* AgCuS (Cmcm), (010) surface, 10.1 Å film: PBEsol VBM depth below vacuum 4.86 eV
* ferrite (Fe), neutral single vacancy, 32-atom cell: r2SCAN mean outward NN displacement Δr around the defect -0.141 Å, maximum host-atom displacement 0.141 Å